DFT results

compound  space group  case  method  remark  result
MnCo2In4  P4/mmm  -  r²SCAN  -  density 8.24 g/cm³; cohesive energy 3.13 eV/atom; states at Fermi level 0.25 per eV per atom
CuBSeS  Cc  -  r²SCAN  -  rms displacement along one axis at 0 K (Cu) 0.048 Å; rms displacement along one axis at 0 K (B) 0.058 Å; rms displacement along one axis at 0 K (Se) 0.037 Å; rms displacement along one axis at 0 K (S) 0.045 Å
Hf3Sn  Cmcm, orthorhombic  -  r²SCAN  -  formation energy -0.25 eV/atom
Na2O3Pt  Fddd, orthorhombic  -  r²SCAN  -  bulk modulus 115 GPa
FeAs2(101) on top of orthorhombic SrZrO3(010)  -  -  r2SCAN+rVV10  -  work of separation 1.10 J/m²; shortest distance across 1.94 Å; interface dipole 1.49 eV
KH (potassium hydride)  Fm-3m, cubic  substitutional neodymium on the potassium site  r2SCAN with HSE06 band edges  -  unpaired electrons outside 4f shells (charge +2) 0.00; unpaired electrons outside 4f shells (charge +1) 1; unpaired electrons outside 4f shells (charge 0) 2; unpaired electrons outside 4f shells (charge -1) 3
Cu7Rh  P4/mmm, tetragonal  -  GFN1-xTB (tight binding)  -  lowest optical phonon at the zone centre (negative if imaginary) 73.85 cm⁻¹
HgNaSe  C2/m, monoclinic  neutral sodium-on-mercury antisite, simulation box of 24 atoms  LDA  -  net spin moment of the cell 1 μB; largest spin moment on one atom 0.374 μB
Cr2GePd8  Immm, orthorhombic  -  r²SCAN  -  electrons per atom (filled shells, Ge 4p) 2.6; band centre from the Fermi level (filled shells, Ge 4p) -4.35 eV
Gd3RhZn2  P4/mmm, tetragonal  -  HSE  -  elastic constant C13 51.04 GPa; elastic constant C33 89.51 GPa; elastic constant C44 26.67 GPa; largest spin moment on one atom 7.397 μB; Poisson's ratio (Hill average) 0.406; longitudinal speed of sound in a polycrystal 3.188 km/s
CrO12Sr4Ta3  Im-3m, cubic  -  r2SCAN+U  -  colour CIELAB (L*) 29; colour CIELAB (a*) -10; colour CIELAB (b*) -15; colour CIELAB (C*) 18
alpha-aluminium oxide  -  substitutional chlorine on the oxygen site complexed with substitutional carbon on the aluminum site  HSE  C_Al–Cl_O(-3) has rearranged away from the named sites; C_Al–Cl_O(-4) can rearrange into a lower defect; C_Al–Cl_O(-4) has rearranged away from the named sites; C_Al–Cl_O(-4) may not be converged; C_Al–Cl_O can rearrange into a lower defect  transition level above valence band (-3/-4) 6.72 eV; transition level below conduction band (-3/-4) 1.39 eV
TiCrCo2  P4/mmm  -  r²SCAN  -  calculated band gap 0.00 eV
AlGaIn3N5  R3m, rhombohedral  -  GGA-PBEsol  -  lowest optical phonon at the zone centre (negative if imaginary) 55.90 cm⁻¹; mean lattice thermal conductivity at 300 K 48.07 W/(m K); lattice thermal conductivity across the c axis at 300 K 58.26 W/(m K); mean lattice thermal conductivity at 300 K with a single isotope of each element 49.20 W/(m K)
ScMnCu4In2  P4/mmm  -  r²SCAN  -  net magnetic moment 0.50 μB/atom
CrF5Sr  P21/c, monoclinic  -  r2SCAN+U  -  energy above hull 26 meV/atom; density 3.62 g/cm³
Fe2Si2Y  I4/mmm, tetragonal  -  r²SCAN  -  percent change of axes for 1 percent of volume (a) 0.35; percent change of axes for 1 percent of volume (c) 0.31
Cu4Ni  R-3m, rhombohedral  -  r²SCAN  metallic, and in good metals electrons carry most of the heat  longitudinal sound speed 5.34 km/s; transverse sound speed 2.69 km/s; mean sound speed 3.01 km/s; Debye temperature 401 K; minimum lattice thermal conductivity 1.2 W/(m K)
CdUBr6  C2/m  -  r2SCAN+rVV10  -  energy above hull 58 meV/atom; cohesive energy 3.37 eV/atom; density 5.11 g/cm³
CaFeLaMnO6  Pc, monoclinic  -  r2SCAN+U  -  electron mass (along b) 1.4 m_e; electron mass (at 3° from the normal to the ab plane) 1.4 m_e; electron mass (at 3° from a) 1.6 m_e
Nb3W on amorphous ZrO2  -  -  r2SCAN with HSE06 band edges  a learned potential made the glass; doubtful  hole barrier 3.971 eV
Hf2Sb  I4/mmm, tetragonal  -  GGA-PBEsol  -  volume 21.1 Å³/atom
AlCu2Ti  Fm-3m, cubic  -  AM05  -  density of states within about 0.2 eV of the Fermi level 0.424 states/eV per atom; mean Fermi velocity 4.948 10⁵ m/s
Co4MoTi6W  I4/mmm, tetragonal  -  PET-OMat-S (machine-learned potential)  -  formation energy -0.28 eV/atom
CaFeO3 (calcium ferrate(IV))  P21/c, monoclinic  -  HSE  -  calculated band gap 0.91 eV
I6InNa2Y  R3, rhombohedral  -  r²SCAN  doubtful  hole mass (harmonic mean over directions) 3.380 m_e
Ag3La2Pt2  C2/m, monoclinic  -  r²SCAN  -  electrons per atom (filled shells, La 5d) 2.2; band centre from the Fermi level (filled shells, La 5d) -2.81 eV; electrons per atom (filled shells, La 4f) 0.2; band centre from the Fermi level (filled shells, La 4f) -2.62 eV; electrons per atom (filled shells, Pt 5d) 9.0; band centre from the Fermi level (filled shells, Pt 5d) -3.33 eV
C6H4N3NaO3S  P21/c, monoclinic  -  r2SCAN+rVV10  -  electrons per atom (filled shells, H 1s) 0.7; band centre from the valence band top (filled shells, H 1s) -5.75 eV; electrons per atom (filled shells, S 3p) 1.3; band centre from the valence band top (filled shells, S 3p) -6.56 eV
ZnInGeAs3  Cm  -  r2SCAN+rVV10  -  mean phonon frequency 165 cm-1; Debye temperature of the mean phonon frequency 317 K; widest phonon gap 0 cm-1; zero point energy 30.8 meV/atom; isochoric specific heat at 298 K 0.294 J/(g K)
AlCo2GaHf2Ir2  P-4m2, tetragonal  -  r²SCAN  -  shear modulus 84.5 GPa; Young's modulus 222 GPa; Poisson ratio 0.31; density 13.4 g/cm³; hydrostatic bulk modulus 197 GPa; universal anisotropy index 0.42
F6LiNpTl  P-31c, trigonal  -  r²SCAN  -  nearest neighbours (Li–F) 2.06 Å; nearest neighbours (Np–F) 2.17 Å; nearest neighbours (Tl–F) 2.80 Å
Cu4GaNi4  I4/mmm, tetragonal  -  r²SCAN  -  resistivity times mean free path along worst axis 12.1 ×10⁻¹⁶ Ω m²